Computed values

Compound; Space group; Method; Remark; Magnetic moment [μB per formula unit]
Pt4Zn3Ge5; P-43m; DFT-r2SCAN; -; 0.00
LiMnI3; R-3; r²SCAN+U+rVV10; -; 0.00
RhIrO3; P21/c; DFT-r2SCAN; -; 0.00
Fe2CoPt8; C2/m; DFT-r2SCAN; -; 10.93
C15 ZrCo2; -; optB88-vdW; -; 0.00
NaAg3SeS; P-6m2; DFT-r2SCAN; -; 0.00
B1 CeS; -; DFT-r2SCAN; in its own antiferromagnetic order; 0.00
YInW2N6; P21/c; DFT-r2SCAN; -; 0.00
CuBi; P63/m; optB86b-vdW; -; 0.00
NbMnP; Pnma; DFT-r2SCAN; -; 0.00
Mn2SBr2; Cmcm; r²SCAN+rVV10; -; 0.00
CuAu-ordered CuAlS2; -; HSE06+D3; -; 0.00
tetragonal FeSe; -; PBE0; in its own antiferromagnetic order; 0.00
NdSeF; P4/nmm; TM; other calculations of this phase find no net moment; 3.0
SrMo2O7; C2/c; DFT-r2SCAN; -; 0.00
PtNiCo3; P3m1; AM05; another spin order may be lower; 6.31
FeIr8; I4/mmm; PBEsol+SOC; -; 1.65
BiCdO2Br; Cmcm; r²SCAN+rVV10; -; 0.00
Zr4Hg4C3; P-3m1; DFT-r2SCAN; -; 0.00
Cu2GaGe; Cmcm; DFT-r2SCAN; -; 0.00
zinc-blende InP; F-43m; r²SCAN+rVV10; -; 0.00
NiNb3(PO4)6; P1; r²SCAN+U; -; 1.00
Ni5Rh4Zn; C2/m; DFT-r2SCAN; -; 7.1
EuPt4Tl2In2; P63/mmc; PBE+U; another spin order may be lower; 7.06